First-principles data

Compound	Symmetry	System	Method	HSE06 donor level below the CBM [eV]	HSE06 depth of the defect's deepest level from the nearer band edge [eV]
Na2PtH6	Fm-3m, cubic	Ca substitutional on Na	a hydrogen-like model (on r²SCAN's band mass)	0.10	0.10